Q: What does PBEsol+D3 give for NaCl-type sodium bromide?
A: The unit cell volume is 202.9 Å³, the number of formula units Z is 4 and the volume per atom is 25.36 Å³.

Q: What does r²SCAN give for CaO4Sr3 in No. 139?
A: The unit cell volume is 261.6 Å³, the number of formula units Z is 2 and the volume per atom is 16.35 Å³.

Q: What does r²SCAN give for Pd5Pt6Al in Cmmm?
A: The unit cell volume (24 atoms) is 358.1 Å³ and the volume per atom is 14.92 Å³.

Q: What does PBEsol give for Yb2H2BrCl in P4mm?
A: The unit cell volume (6 atoms) is 100.7 Å³.

Q: What does LDA give for SbInSeTe2 in R3m?
A: The unit cell volume (hexagonal axes, 15 atoms) is 429.4 Å³.

Q: What does PET-MAD-S 1.6 (machine-learned potential) give for Cu3Au3Ag2In6Sn2 in Fmm2?
A: The unit cell volume is 1274 Å³ and the number of formula units Z is 4.

Q: What does r²SCAN give for Ge2PdY in No. 166?
A: The unit cell volume (hexagonal axes, Z = 3) is 230.9 Å³ and the volume per atom is 19.24 Å³.

Task: estimate the PET-OMat-S (machine-learned potential) result for Ge3Hf5 in No. 193.
Answer: unit cell volume (Z = 2) 307.3 Å³